Compound & Symmetry & Theory & Result \\
\hline
Cu2AuIn4 & C2/m & PBEsol & cell volume V 282.7 Å³; number of atoms in the cell 14 \\
B2 TmAu & - & PBE & cell volume V (Z = 1) 44.82 Å³ \\
NbSi4C5 & P3m1 & MACE-MPA-0 (machine-learned potential) & cell volume V 113.5 Å³; number of formula units Z 1 \\
Bi4O2(SO4)S3 & P-1 & r2SCAN+rVV10 & cell volume V 508.2 Å³; number of atoms in the cell 28 \\
CoGe2O6 & P4_2/mnm & r2SCAN+U & cell volume V (Z = 2) 163.8 Å³ \\
ordered Sn0.5Ge0.5 & P6_3mc & PBEsol & cell volume V (4 atoms) 113.7 Å³ \\
Ir2GeSi & P4/nmm & PBEsol & cell volume V 114.3 Å³; number of atoms in the cell 8; volume per atom 14.28 Å³ \\
TbNiSb2 & P4/nmm & MACE-MPA-0 (machine-learned potential) & cell volume V (8 atoms) 181.1 Å³ \\